Simulation summary

r2SCAN predicts that Rb$_{2}$MgCdF$_{6}$ (space group Fm$\bar{3}$m) (remark: doubtful: two programs disagree under PBEsol) has a hole mass (harmonic mean over directions) of 8.559 m_e.

r2SCAN gives CaAu$_{2}$S$_{2}$ (space group I4$_{1}$/amd) a field gradient Vzz (Ca) of -0.55 ×10²¹ V/m², a field gradient's asymmetry (Ca) of 0.00, a quadrupole coupling size (Ca) of 0.538 MHz, a highest NQR line (Ca) of 0.115 MHz, a field gradient Vzz (S) of -7.46 ×10²¹ V/m² and a field gradient's asymmetry (S) of 0.39.

r2SCAN gives substitutional C on the Si site at the PdSi(001)/Si(111) interface (impurity sheet density 1.3×10¹⁴ cm⁻²) (remark: another sort of site lies lower; an idealized interface; this method failed its lab check) an energy relative to the main interface site (in place of Si, in the interior of Si) of 0.46 eV, an energy relative to the main interface site (in place of Si, in the sixth atomic layer of Si) of 0.44 eV, an energy relative to the main interface site (in place of Si, in the third atomic layer of Si) of 0.17 eV, an energy relative to the main interface site (in place of Si, in the second atomic layer of Si) of 0.00 eV, an energy relative to the main interface site (in place of Si, in the first atomic layer of Si) of 0.11 eV and an energy relative to the main interface site (in place of Pd, in the second atomic layer of PdSi) of -0.13 eV.

r²SCAN+D4 predicts that MgCdTe2 (space group Pmc21) has a volume of 34.1 Å³ per atom.

r2SCAN gives Ca$_{3}$Al$_{8}$ (space group Immm) an electrons per atom (filled shells, Al 3p) of 2.5 and a band centre from the Fermi level (filled shells, Al 3p) of -2.79 eV.

r2SCAN predicts that BiAlSbO$_{6}$ (space group P$\bar{3}$1c) (remark: has imaginary modes; may be too low, without LO-TO splitting) has a highest phonon frequency of 700 cm-1.

r2SCAN gives Cs4EuMg3F12 (space group R-3m) an electron density of states mass of 0.29 m_e, an effective density of conduction states at 300 K of 4e+18 per cm³, a distance to the next conduction band of its spin of 1.20 eV, a distance to the conduction bottom of the other spin of 0.11 eV, a hole density of states mass of 40 m_e and an effective density of valence states at 300 K of 6.4e+21 per cm³.

r²SCAN+rVV10 gives P63/mmc AlTi4N3(0001) on Fd-3m YRh2(111) a work of separation of 3.98 J/m², a shortest distance across of 2.57 Å and a contact potential of 0.382 eV.

r2SCAN predicts that Fe$_{13}$Ga$_{3}$ (space group Amm2) has a resistivity times mean free path of 14.2 10⁻¹⁶ Ω m², a resistivity times mean free path, along the best axis of 13.3 10⁻¹⁶ Ω m², a resistivity times mean free path, along the worst axis of 15.7 10⁻¹⁶ Ω m² and a spin polarisation of the current, negative for the minority spin of 85 %.

r²SCAN+rVV10 with HSE06 band edges gives the PbSe(100)/GdInO$_{3}$(10$\bar{1}$0) heterointerface (remark: 4f levels left out) a valence offset (film less substrate) of 2.65 eV.

PBEsol + spin-orbit coupling gives 1T-ZrTe2 (space group P-3m1) a phonon-limited resistivity at 300 K of 58.0 μΩ cm.

r2SCAN predicts that Pb2SnNb3O9 (space group Cmmm) has a volume of 13.3 Å³ per atom.

r2SCAN gives BaMg$_{2}$AgZn (space group I4mm) a bulk modulus of 37 GPa.

r²SCAN+rVV10 gives Na(H$_{2}$S)(SeH) (space group C2/m) an electrons per atom (filled shells, H 1s) of 0.7, a band centre from the valence band top (filled shells, H 1s) of -5.49 eV, an electrons per atom (filled shells, Se 4p) of 4.8, a band centre from the valence band top (filled shells, Se 4p) of -1.04 eV, an electrons per atom (filled shells, S 3p) of 4.6 and a band centre from the valence band top (filled shells, S 3p) of -3.26 eV.

r²SCAN+U gives K2BaNpF8 (space group I-4m2) a magnetic moment of 0.25 μB per atom.

HSE06 predicts that CdHgSe$_{2}$ (space group I$\bar{4}$2d) has a calculated band gap of 0.65 eV.